With r²SCAN+U+rVV10, we obtain for HfVI6 (P-31m) a total spin moment per formula unit of 0.00 μB.
With r²SCAN+rVV10, we obtain for tetragonal LaCa4Te5 (I4/mmm) a total spin moment of 0.00 μB per formula unit.
With r2SCAN, we obtain for Mo11Si5 (I422) a total spin moment of 0.00 μB per formula unit.
With r2SCAN, we obtain for orthorhombic MgLuF5 (Pmma) a total magnetic moment per formula unit of 0.00 μB.
With r2SCAN, we obtain for orthorhombic LiGeBr3 (Pna2_1) a net magnetic moment of 0.00 μB/formula unit.
With r2SCAN, we obtain for monoclinic GaCoFe3 (Cm) a total spin moment of 9.54 μB per formula unit.
With r²SCAN+rVV10, we obtain for rhombohedral Zr3KF13 (R-3m) a magnetic moment of 0.00 μB/formula unit.
With HSE06, we obtain for cubic NiBi12O20 (I23) (remark: the magnetic order is undecided) a net moment per formula unit of 4.00 μB.